Computed values

With r2SCAN meta-GGA, we obtain for MoNi₆Pd intermetallic (space group P4/mmm) a mean Bader effective charge QB of Mo of 0.82 e, a mean Bader effective charge QB of Ni of -0.07 e and a mean Bader effective charge QB of Pd of -0.41 e.
Calculations on calcium bismuth titanium oxide (CaBi₁₅Ti₁₂O₄₈) (space group P1) with HSE06 hybrid DFT yield a computed band gap including spin-orbit coupling of 0.89 eV.